1. InZn3Cu3 (space group P21/m): r2SCAN meta-GGA formation enthalpy -0.08 eV per atom